zinc blende GaAs | GFN1-xTB (tight binding) | unit cell volume (Z = 4) 192.6 Å³
V2NiSe4 in C2/m | DFT-r2SCAN | volume of the unit cell (14 atoms) 262.6 Å³
B2 YMg in Pm-3m | DFT-PBEsol | conventional cell volume (2 atoms) 53.03 Å³
MnCuO2 in C2/m | rVV10 | unit cell volume (Z = 2) 94.72 Å³
WMoN2Br2 in P-6m2 | MACE-MPA-0 (machine-learned potential) | cell volume 108.0 Å³ | number of formula units Z 1
Fe2CaAsN in Cmcm | DFT-PBEsol | unit cell volume (Z = 4) 258.4 Å³
AuCs5O2Se in P4/mmm | DFT-HSE06 | unit-cell volume 340.0 Å³ | number of formula units Z 1
Ag4NiSc5 in P4/mmm | DFT-r2SCAN | volume of the unit cell 190.2 Å³ | number of atoms in the cell 10 | volume per atom 19.02 Å³
ordered Sc0.5Ga0.5N in C2 | PET-MAD-S 1.6 (machine-learned potential) | volume of the conventional unit cell 249.9 Å³ | number of atoms in the cell 24
Pt5MoV4 in P4/mmm | MACE-MPA-0 (machine-learned potential) | unit-cell volume 145.1 Å³ | number of formula units Z 1 | volume per atom 14.51 Å³
Cu3RhY2 in Fmmm | DFT-r2SCAN | unit cell volume 885.6 Å³ | number of formula units Z 8 | volume per atom 18.45 Å³
VTaN2 in P4/mmm | DFT-PBEsol | unit cell volume (Z = 1) 38.60 Å³